Calculated properties

AgSbP2S6 in P-31c was studied in r2SCAN+rVV10, where its unit-cell volume (20 atoms) equals 452.0 Å³.

Hg2ZnS2Se in Imm2 was studied in PBEsol, where its volume of the unit cell equals 291.8 Å³, its number of atoms in the cell equals 12 and its volume per atom equals 24.32 Å³.

HfWO4 in Pc was studied in SevenNet-0 (machine-learned potential), where its volume of the conventional unit cell equals 141.3 Å³ and its number of atoms in the cell equals 12.

Rb3YI6 in R-3 was studied in rMS-RPBEl, where its unit cell volume (hexagonal axes) equals 1751 Å³ and its number of formula units Z equals 3.

Ir3Pt in P4/mmm was studied in r2SCAN, where its unit cell volume (Z = 1) equals 57.91 Å³ and its volume per atom equals 14.48 Å³.

Within r2SCAN, caesium bismuth bromide perovskite is found to have a unit-cell volume (Z = 1) of 555.7 Å³.

Within PBE, Cs3NiCl5 in I4/mcm is found to have a conventional cell volume of 1318 Å³ and a number of formula units Z of 4.

Within r2SCAN+rVV10, Li4Ba3Si2N6 in C2/m is found to have a cell volume V of 398.4 Å³, a number of atoms in the cell of 30 and a volume per atom of 13.28 Å³.

GeBi2S2Te2 in Imm2 was studied in r2SCAN+rVV10+SOC, where its conventional cell volume (14 atoms) equals 419.0 Å³.

Within HSE06, HfNb2Si3Ge3 in C2 is found to have a cell volume V (18 atoms) of 282.2 Å³.

rhenium ditelluride in P6_3/mmc was studied in rev-vdW-DF2, where its unit cell volume (Z = 2) equals 156.3 Å³ and its volume per atom equals 26.06 Å³.

Within r2SCAN, CaSc4Au5 in P4/mmm is found to have a unit-cell volume of 200.8 Å³ and a number of formula units Z of 1.

Within r2SCAN, Cu2WO6 in P4_2/mnm is found to have a conventional cell volume (Z = 2) of 183.6 Å³.

GaInO3 in Cmcm was studied in PBEsol, where its unit-cell volume (Z = 4) equals 206.1 Å³.

Within PBE+D3(BJ), ZrGeS3Se in P3m1 is found to have a unit-cell volume (Z = 1) of 126.9 Å³.

Within HSE06, Fe3Co3Cu4 in P3m1 is found to have a cell volume V (Z = 1) of 122.7 Å³.